First-principles data

r2SCAN+U gives CuPtO2 [I4122] a gain of a spin spiral over the lowest collinear order of 0.0 meV per magnetic atom, a twist of the spin spiral of 0 ° per nm and an angle from collinear of the spiral's nearest spins that turn of 0.00 °. r²SCAN predicts that LiFe2NbO6 [Pbcn] has a gain of a spin spiral over the lowest collinear order of 3.0 meV per magnetic atom and an angle from collinear of the spiral's nearest spins that turn of 80 °. r2SCAN+rVV10 predicts that HgReCl6 [R3] has a gain of a spin spiral over the lowest collinear order of 4.1 meV per magnetic atom, a twist of the spin spiral of 189 ° per nm, a period of the spin spiral of 19 Å and an angle from collinear of the spiral's nearest spins that turn of 62 °.